First-principles data

crystal, space group, method, remark, total spin moment [μB per formula unit]
cesium lanthanum ruthenium phosphide CsLaRu4P4, "P4/mmm, #123", DFT-PBE, -, 0.00
Ca3PI3, "I4_132, #214", r2SCAN+rVV10, -, 0.00
Sr2YNbO6, P21/c, DFT-r2SCAN, -, 0.00
CoGaAl intermetallic, "Pnma, #62", DFT-r2SCAN, -, 0.00
KCuBr2F, "P2_1/m, #11", r2SCAN+U+rVV10, -, 0.00
PdSnF8, C2/m, r2SCAN+rVV10, -, 0.00
potassium zinc phosphide KZn4P3, "R-3m, #166", DFT-r2SCAN, -, 0.00
VTiS3Se, "P3m1, #156", HSE06+D3(BJ), another spin order may be lower, 1.02